{"compound": "CaPdO2", "space_group": "Cmcm", "method": "r²SCAN", "ρ [g/cm3]": 5.17, "cohesive energy E_c [eV/atom]": 4.85}
{"compound": "defect chalcopyrite zinc gallium selenide", "system": "Zn-on-Ga antisite, 2b (0, 0, 0.5)", "method": "r2SCAN with HSE06 band edges", "remark": "further charges may be stable", "ZPL position for electron capture by a center of charge 0 [eV]": 2.03, "Franck-Condon shift d_FC for capture of an electron by a center of charge 0 [eV]": 0.37, "avg. phonon energy (e⁻ capture at q = 0) [meV]": 18, "lower bound on the Huang–Rhys factor S for electron capture in charge state 0": 20.0, "classical electron capture barrier ΔE_b (initial charge 0) [eV]": 1.88, "PL band maximum ħω_max for radiative capture of a CBM electron in charge state 0 [eV]": 1.66}
{"compound": "ZrPdIn", "space_group": "P63/mmc", "method": "r²SCAN", "remark": "metallic, and in good metals electrons carry most of the heat", "Pugh's ratio B/G": 2.78, "longitudinal wave speed c_L [km s⁻¹]": 4.53, "transverse sound velocity [km s⁻¹]": 2.23, "average sound velocity [km s⁻¹]": 2.51, "Debye temperature θ_D [K]": 280, "minimum lattice thermal conductivity κ_min [W/(m K)]": 0.70}
{"compound": "Pt2ZnGa", "space_group": "P4/mmm, tetragonal", "method": "r²SCAN", "electric field gradient (EFG) V_zz at zinc nuclei [×10²¹ V/m²]": -3.53, "EFG asymmetry parameter η at the Zn site": 0.00, "magnitude of the Zn quadrupole coupling constant [MHz]": 10.4, "highest ν_NQR(Zn) [MHz]": 3.12, "electric field gradient (EFG) V_zz at gallium nuclei [×10²¹ V/m²]": -2.75, "EFG asymmetry parameter η at the Ga site": 0.00}
{"compound": "Ba2Pt4AgIn3", "space_group": "P-4m2", "method": "r²SCAN", "calculated electronic band gap E_g with SOC included [eV]": 0.00}
{"compound": "SnTe4", "space_group": "I4_1/a, tetragonal", "method": "r2SCAN+rVV10", "volume [Å^3/atom]": 35}
{"compound": "Sr2Zn6Sn3", "space_group": "P-62m, hexagonal", "method": "r²SCAN", "C11 [GPa]": 110, "C12 [GPa]": 39.5, "C13 [GPa]": 18.1, "C33 [GPa]": 93.6, "C44 [GPa]": 17.6}
{"compound": "Ge21S79 glass", "method": "r2SCAN+rVV10", "remark": "a learned potential made the glass", "mass density [g/cm3]": 2.44}